Simulation summary

PbTiO3 (Amm2) / BLYP / cell volume: 138.2 Å³ / number of atoms in the cell: 10
InBrCl$_{2}$ (No. 1) / rVV10 / cell volume (Z = 2): 228.4 Å³
Ni2BiTe (P-6m2) / r2SCAN+rVV10 / cell volume: 73.76 Å³ / number of atoms in the cell: 4
Fe4Pt3Ni (Pmmm) / PET-OMat-S (machine-learned potential) / cell volume (Z = 1): 106.5 Å³ / volume per atom: 13.31 Å³
Sn$_{3}$AgAu$_{4}$Eu$_{2}$ (No. 115) / PET-OMat-S (machine-learned potential) / cell volume: 248.0 Å³ / number of formula units Z: 1
ordered Cd$_{0.5}$Hg$_{0.5}$S$_{0.25}$Se$_{0.75}$ (No. 38) / PBEsol / cell volume: 442.3 Å³ / number of atoms in the cell: 16
Ba2OSe (P3m1) / MACE-MPA-0 (machine-learned potential) / cell volume: 146.4 Å³ / number of formula units Z: 1
ZnMgNaRbAs$_{2}$ (No. 25) / BLYP / cell volume: 168.7 Å³ / number of formula units Z: 1
NiIrGeSi (No. 26) / PBEsol / cell volume (8 atoms): 109.4 Å³
Be$_{2}$Ho$_{2}$SiO$_{7}$ (No. 113) / r2SCAN / cell volume (Z = 2): 248.4 Å³
CuTi$_{47}$Hf$_{15}$Si (No. 6) / r2SCAN / cell volume (Z = 1): 1173 Å³
TaHf$_{3}$N$_{4}$ (No. 187) / r2SCAN-L / cell volume (Z = 1): 90.76 Å³ / volume per atom: 11.34 Å³